Calculated properties

At the SG4 level, Zn2ScAl3O8 (space group R-3m) shows a frequency of the lowest Γ-point optical mode (negative values denote imaginary frequencies) of 165.9 1/cm.
According to GFN1-xTB (tight binding), In2Ga2N3As (space group Pmm2) (+3.6% biaxial strain in the (010) plane) has a frequency of the lowest Γ-point optical mode (negative values denote imaginary frequencies) of 28.22 1/cm.
According to DFT (PBEsol), SrAg4Sn (space group F-43m) has a frequency of the lowest Γ-point optical mode (negative values denote imaginary frequencies) of 44.61 1/cm.
At the DFT (PBEsol) level, Ti2Ni (space group I4/mmm) (+2.4% biaxial strain in the (001) plane, other dimensions held) shows a frequency of the lowest Γ-point optical mode (negative values denote imaginary frequencies) of 161.8 1/cm.
According to PET-OMat-S (machine-learned potential), Ta2FeCoPd4 (space group Cmmm) has a frequency of the lowest Γ-point optical mode (negative values denote imaginary frequencies) of 46.46 1/cm.
According to MACE-MPA-0+D3(BJ) (machine-learned potential), SnWMoS6 (space group Cm) (uniaxial strain ∥ [010]: +1%) has a frequency of the lowest Γ-point optical mode (negative values denote imaginary frequencies) of 45.44 1/cm.
According to DFT (r2SCAN), ZrNiCuSi2 (space group I-4m2) (uniaxial strain ∥ [100]: -2.4%) has a frequency of the lowest Γ-point optical mode (negative values denote imaginary frequencies) of 167.1 1/cm.
At the PET-OMAD-S (machine-learned potential) level, Pb2SiGe2 (space group Cm) shows a frequency of the lowest Γ-point optical mode (negative values denote imaginary frequencies) of 17.37 1/cm.